With r2SCAN + spin-orbit coupling, we obtain for holes in La2Be2GeO7 [P-421m] a highest power factor over relaxation time (300 K) of 5.6 ×10¹⁰ W/(m K² s), a highest power factor over relaxation time (600 K) of 9.5 ×10¹⁰ W/(m K² s) and a highest power factor over relaxation time (900 K) of 11 ×10¹⁰ W/(m K² s).